Computed values

When CaPbSe2 [I41/amd, tetragonal] (carriers: both) is calculated with HSE06 with spin-orbit coupling where it matters, averaged at 300 K, the HSE06 mean hole effective mass mh* is 0.22 mₑ. We ran HSE06 with spin-orbit coupling where it matters, averaged at 300 K, over all directions on TlYTe4 [P4/nbm] and found that its HSE06 mean hole effective mass mh* is 0.36 mₑ. When AgAlSeS [I212121, orthorhombic] is calculated with HSE06 with spin-orbit coupling where it matters, averaged at 300 K, over all directions, the HSE06 mean hole effective mass mh* is 1.40 mₑ. We ran HSE06 with spin-orbit coupling where it matters, averaged at 300 K on ilmenite-type TiSnO3 [R-3, rhombohedral] and found that its HSE06 mean hole effective mass mh* is 0.49 mₑ.